Calculated properties

Crystal	Space group	Theory	Result
GaO9P3	P21/c	r2SCAN	average vibrational frequency of the gallium atoms 236 cm⁻¹; average vibrational frequency of the phosphorus atoms 651 cm⁻¹; average vibrational frequency of the oxygen atoms 547 cm⁻¹
AgBr8Mn2Rb	P-3	HSE06	maximum absolute local magnetic moment on Mn (atomic-sphere integration) 4.29 μB; maximum absolute local magnetic moment on Ag (atomic-sphere integration) 0.38 μB; maximum absolute local magnetic moment on Br (atomic-sphere integration) 0.13 μB
Cr4RuW	F-43m	r2SCAN	reflectance at a wavelength of 450 nm 58 %; reflectance at a wavelength of 550 nm 67 %; reflectance at a wavelength of 633 nm 70 %; reflectance at a wavelength of 650 nm 70 %
AlAu2EuGa	P4/nmm	r2SCAN	Eu spin moment magnitude (with SOC) 6.77 μB